1. intermetallic MoCu2 (I4/mmm, no. 139): optB88-vdW unit cell volume 79.40 Å³, number of atoms in the cell 6
2. Mg12Ga6Sn (R-3): DFT (r2SCAN) unit cell volume (hexagonal axes, Z = 3) 1143 Å³
3. calcium-ferrite-type CaCr2O4: DFT (r2SCAN) unit cell volume (28 atoms) 285.6 Å³, volume per atom 10.20 Å³
4. ordered Hf1.5Ti0.5Po (Pmma, no. 51): r²SCAN+D4 unit cell volume 307.7 Å³, number of atoms in the cell 12
5. Tl2RuCl2Br4 (C2/m): SevenNet-l3i5 (machine-learned potential) unit cell volume (Z = 2) 555.2 Å³
6. WSiO4 (I41md): MACE-MPA-0 (machine-learned potential) unit cell volume (24 atoms) 243.9 Å³
7. bcc elemental barium: DFT-LDA unit cell volume 108.3 Å³, number of atoms in the cell 2
8. intermetallic MgIr2Sn2 (P-3m1, no. 164): DFT (PBEsol) unit cell volume 93.20 Å³, number of formula units Z 1
9. CdSe2 (Pbca): HSEsol unit cell volume 580.8 Å³, number of atoms in the cell 24
10. Be2Cd3Se3Te2 (R3m, no. 160): PET-OMat-S (machine-learned potential) unit cell volume (hexagonal axes) 806.8 Å³, number of formula units Z 3
11. TiMoS2Se2 (P3m1): GFN1-xTB (tight binding) (remark: doubtful: it relaxed to a cell whose proportions differ from the given one's by over 8%) unit cell volume 111.4 Å³, number of formula units Z 1
12. magnesium beryllium sulfide (MgBeS2) (Pna2_1, no. 33): DFT (r2SCAN) unit cell volume 291.2 Å³, number of atoms in the cell 16